Simulation summary

crystal  space group  functional  ε″ (interband, 0.5 eV)  ε″ (interband, 0.75 eV)  ε″ (interband, 1 eV)  ε″ (interband, 1.25 eV)  ε″ (interband, 1.5 eV)  ε″ (interband, 2 eV)
Cu3 Sr1 Zn1  No. 74  DFT-r2SCAN  94  44  31  26  18  14